Computed values

TlHgUCl6 (P-31c) / r²SCAN+rVV10 / mean Bader basin volume V_Bader of Tl 35.3 Å3 / mean Bader basin volume V_Bader of Hg 40.2 Å3 / mean Bader basin volume V_Bader of U 17.5 Å3 / mean Bader basin volume V_Bader of Cl 33.3 Å3
Ra2AlH7 (C2/c) / r2SCAN / Bader partial charge averaged over Ra sites 1.51 e / Bader partial charge averaged over Al sites 2.34 e / Bader partial charge averaged over H sites -0.77 e
ZrP2O7 (Pnnm) / r2SCAN / hole effective mass along the c axis 1.6 m_e / hole effective mass along [010] 3.2 m_e / hole effective mass along [100] 6.3 m_e
GaCl (C2/m), +2.4% shear strain between [100] and [010] / optPBE-vdW / ΔE vs. the undeformed cell 0.578 meV per atom / shear stress τ 0.268 GPa
hexagonal LaCu2(10-11) deposited on cubic BAs(110) / r²SCAN+rVV10 with HSE06 band edges (remark: this method failed a lab check: a barrier's change between two metals on one substrate) / n-type barrier height 1.37 eV / p-type barrier height 0.384 eV
PdTi6S12 (C2/m) / r2SCAN / plasma energy 1.46 eV / RMS Fermi velocity 2.65 ×10⁵ m/s / figure of merit ρ0λ 65.8 ×10⁻¹⁶ Ω m² / smallest intraband plasma frequency 1.14 eV / highest plasma frequency ωp in any direction 1.67 eV / ρλ along the most favorable axis 51.8 ×10⁻¹⁶ Ω m²
Cu3Au(111)/TeO2(100) (paratellurite structure) / r²SCAN+rVV10 (remark: this method failed a lab check: a work of adhesion's change between two substrates) / work of separation W_sep 0.53 J/m^2 / interfacial work of adhesion (bounded above by 2γ of the metal) 0.53 J/m^2 / θc 132 °
Sr2AgO2F (R-3m), valence-band holes / r²SCAN + SOC (remark: The holes are so heavy that they may hop rather than move in bands, which the calculation assumes) / maximum power factor divided by relaxation time at 300 K 19 ×10¹⁰ W/(m K² s) / maximum power factor divided by relaxation time at 600 K 26 ×10¹⁰ W/(m K² s) / maximum power factor divided by relaxation time at 900 K 28 ×10¹⁰ W/(m K² s)
K2NiF4-type Ba2ZrO4, +2.25% shear strain between [110] and [001] / HSE06+BSE / n at 589 nm including e–h interaction 2.168
YNbPd2Sn2 (Pmn21), electrons as charge carriers / HSE06 + SOC / maximum power factor divided by relaxation time at 300 K 9.2 ×10¹⁰ W/(m K² s) / maximum power factor divided by relaxation time at 600 K 25 ×10¹⁰ W/(m K² s) / maximum power factor divided by relaxation time at 900 K 40 ×10¹⁰ W/(m K² s)
Pt3AgZn4 (Pmmm) / r2SCAN / ρλ along the worst axis 15.2 ×10⁻¹⁶ Ω m²
novgorodovaite (Ca2(C2O4)Cl2·2H2O), nitrogen at the oxygen position (N_O), site 8j at 0.11 0.32 0.99 / r²SCAN with HSE06 band edges / no-phonon line energy for hole trapping by the defect in charge state -1 3.21 eV / reorganization energy for hole capture by the q = -1 defect 1.05 eV / ⟨ħω⟩ (h⁺ capture, initial q = -1) 90 meV / lower bound on the electron–phonon coupling strength (Huang–Rhys S) for hole capture at defect charge -1 11.7 / crossing-point barrier for nonradiative multiphonon hole capture by the center in charge state -1 1.10 eV / luminescence band maximum for radiative capture of a hole by the defect with charge -1 2.16 eV
Ba4SrAu3(1 0 0) (Cc), terminated by a half-occupied layer of Ba, with Au beneath / r2SCAN / work function 2.42 eV
CoPt6Sn (P4/mmm) / PBEsol / polycrystalline P-wave velocity 4.317 km s⁻¹ / shear sound speed (polycrystalline) 2.022 km s⁻¹ / Debye temperature from elastic constants 274.1 K
Sr2CaAg3Bi4 (P-4m2) / r²SCAN+rVV10 / mean interband ε″ (800–2500 nm) 8.7
Na4SiSe4 (Pnma) / r²SCAN+rVV10 / hole effective mass along [100] 1.6 m_e / hole effective mass along [010] 2.0 m_e / hole effective mass along the c axis 4.1 m_e